Simulation summary

| Crystal | Space group | Functional | 6d-projected electron count per U site in the occupied bands | Barycentre of the filled part of the U 6d band referenced to the Fermi energy [eV] | 5f-projected electron count per U site in the occupied bands | Barycentre of the filled part of the U 5f band referenced to the Fermi energy [eV] | 5d-projected electron count per Pt site in the occupied bands | Barycentre of the filled part of the Pt 5d band referenced to the Fermi energy [eV] |
|---|---|---|---|---|---|---|---|---|
| U2Pt2In | P4/mbm | DFT (r2SCAN) | 2.6 | -3.16 | 2.9 | -0.76 | 8.7 | -3.96 |